We ran r2SCAN on Zn15Rh2Sc2 (R-3m, no. 166) and found that its volume of the unit cell (hexagonal axes) is 847.6 Å³ and its number of atoms in the cell is 57.